DFT results

compound, symmetry, system, method, result
Sc4AsTe4, C2/m, -, r2SCAN+rVV10, imaginary part of the interband dielectric function at 0.5 eV 1.3; imaginary part of the interband dielectric function at 0.75 eV 3.9; imaginary part of the interband dielectric function at 1 eV 2.5; imaginary part of the interband dielectric function at 1.25 eV 3.3; imaginary part of the interband dielectric function at 1.5 eV 6.3; imaginary part of the interband dielectric function at 2 eV 10
Y₂Pd₂Al, C2/c, -, r²SCAN, Fermi-level density of states 0.59 per eV per atom
thortveitite-type Ca₂As₂O₇, -, conduction electrons, r2SCAN + SOC, Seebeck coefficient at 600 K and a carrier concentration of 1e+18 cm⁻³ -503 μV K⁻¹; Seebeck coefficient at 600 K and a carrier concentration of 1e+19 cm⁻³ -307 μV K⁻¹; Seebeck coefficient at 600 K and a carrier concentration of 1e+20 cm⁻³ -132 μV K⁻¹
Mg₃BeO₄, P1, -, HSE, heat of formation -2.8 eV atom⁻¹
Zn₃PdAg, C2/c, -, PET-OMAD-S (machine-learned potential), lowest q = 0 optical phonon frequency ν_opt (minus sign if imaginary) 31.31 cm-1
SrMg6In2, P4/mmm, -, r²SCAN, volume per atom 26 Å³/atom
AgH₃C₅O₃S, P1̄, valence-band holes, r2SCAN + SOC, max. power factor/τ (T = 300 K) 8.6 ×10¹⁰ W/(m K² s); max. power factor/τ (T = 600 K) 12 ×10¹⁰ W/(m K² s); max. power factor/τ (T = 900 K) 12 ×10¹⁰ W/(m K² s)
AgAsO3, C2/m, -, r²SCAN, electron effective mass m* 0.30 m₀